- filled skutterudite CeFe4P12 (space group Im-3): B3LYP cell volume V 488.2 Å³, number of atoms in the cell 34
- Mg₄SSe₃ (space group P3m1): r²SCAN cell volume V 202.0 Å³, number of formula units Z 1
- rock-salt YSe (space group Fm-3m): GGA-PBEsol unit-cell volume (8 atoms) 184.3 Å³, volume per atom 23.03 Å³
- Mg₃₆La₂O₃₉ (space group P4̄m2): r2SCAN+U volume of the conventional unit cell 769.2 Å³, number of formula units Z 1
- strontium chromate (space group Imma): GGA-PBEsol unit cell volume (Z = 4) 357.9 Å³
- Co₂Ge₃S₃ (space group R3̄): r²SCAN cell volume V (hexagonal axes) 777.1 Å³, number of formula units Z 6, volume per atom 16.19 Å³
- Ti4MoTe4 (space group I4/m): r²SCAN cell volume V 414.0 Å³, number of formula units Z 2
- Au2Ag7PdSn2 (space group Cm): MACE-MPA-0 (machine-learned potential) volume of the conventional unit cell (Z = 2) 449.3 Å³
- MgNaKF₄ (space group I4mm): GGA-PBEsol unit-cell volume 192.4 Å³, number of atoms in the cell 14, volume per atom 13.75 Å³
- Sn₃Ge₅ (space group P3m1): vdW-DF-cx unit cell volume 222.0 Å³, number of formula units Z 1, volume per atom 27.75 Å³
- Mg8Cu2AlZn (space group P422): HSE cell volume V 232.6 Å³, number of atoms in the cell 12, volume per atom 19.38 Å³
- CuI (space group P4/nmm): PET-MAD-S 1.6+D3(BJ) (machine-learned potential) conventional cell volume (Z = 2) 103.4 Å³, volume per atom 25.86 Å³